Simulation summary

r²SCAN+U run on V7Sb3O24 [#1] finished: formation energy = -2.12 eV/atom
r²SCAN run on Zn3Se2Te [#156] finished: formation energy = -0.73 eV/atom
r²SCAN run on Hf6Nb6SnSi3 [#148] finished: formation energy = -0.31 eV/atom
r²SCAN+rVV10 run on Mg2CrBi [Pmma] finished: formation energy = -0.11 eV/atom
r²SCAN run on MgNi9Al2 [P4/mmm] finished: formation energy = -0.29 eV/atom
MS2 run on KInO2 [#194] (remark: doubtful: it includes the strain energy of another functional's geometry) finished: formation energy = -1.64 eV/atom
optB88-vdW run on YLu [#164], 4 + 4 superlattice (remark: doubtful: it includes the strain energy of another functional's geometry) finished: formation energy = 0.01 eV/atom
r²SCAN run on GaOF [#92] finished: formation energy = -2.44 eV/atom
MACE-MPA-0 (machine-learned potential) run on MnCo5Ni2 [I4/mmm] finished: formation energy = 0.00 eV/atom
r²SCAN run on CrO2 [Pa-3] finished: formation energy = -2.02 eV/atom; vs experimental value: CrO2 (P42/mnm): formation enthalpy -582.8 kJ/mol (298 K)
HSE06+D3 run on Ag2InGaSe4 [#82] finished: formation energy = -0.51 eV/atom
r²SCAN run on Y3Rh2Ge7 [#65] finished: formation energy = -0.71 eV/atom